First-principles data

NiSi₂ in contact with InGaAs₂(001)
functional: r²SCAN with HSE06 band edges
remark: this method failed a lab check: a barrier's change between two contacts on one III–V crystal; this method failed a lab check: a barrier's change between two nitrides or other such compounds on Si or Ge
n-type SBH: -0.0210 eV
p-type SBH: 0.540 eV

monolayer phosphorene on Au(111)
functional: r²SCAN+rVV10 with HSE06 band edges
remark: this method failed a lab check: a barrier's change between two contacts, against spectra
n-type SBH: 0.592 eV
p-type SBH: 0.926 eV